Simulation summary

formula & symmetry & system & functional & result & expt. \\
\hline
K$_{3}$CrPu$_{2}$Te$_{6}$ & C2/m & - & HSE06 & theoretical smallest direct gap 1.02 eV & - \\
α-SnO & P4/nmm & - & AM05 & unit-cell edge length a 3.812 Å; cell length c 4.850 Å & a = 3.77 Å (tetragonal) \\
Rh$_{2}$H$_{3}$ & R$\bar{3}$c & - & r2SCAN & theoretical energy band gap 0.00 eV & - \\
C7H8Br2 & P-1 & - & r2SCAN+rVV10 & 24 component of the elastic stiffness tensor in Voigt notation -0.4 GPa; 25 component of the elastic stiffness tensor in Voigt notation -2.9 GPa; 26 component of the elastic stiffness tensor in Voigt notation 0.1 GPa; 34 component of the elastic stiffness tensor in Voigt notation -0.2 GPa; 35 component of the elastic stiffness tensor in Voigt notation -1.3 GPa; 36 component of the elastic stiffness tensor in Voigt notation -3.1 GPa & - \\
TiBr$_{2}$ & C2/m & 2D form, 3-layer & rVV10 & theoretical smallest direct gap 0.257 eV & - \\
Ag$_{9}$Au$_{2}$Sb & P4/mmm & 121Sb Mössbauer parameters & r2SCAN & isomer shift (IS) at the Sb site relative to InSb -1.46 mm/s; electric quadrupole interaction parameter eQV_zz for antimony -3.51 mm/s; zz component of the Sb electric-field-gradient tensor in its principal axis system 8.00 ×10²¹ V/m²; asymmetry parameter of the electric field gradient at Sb 0.00 & - \\
NiIn2 & Fm-3m & - & RPA@r2SCAN & E$_{form}$ -0.17 eV atom⁻¹ & - \\
Ti$_{2}$Rh$_{5}$Sn & Pbam & - & r2SCAN & real part of the dielectric constant at a wavelength of 633 nm 17; imaginary dielectric function ε$_{2}$(633 nm) 40 & - \\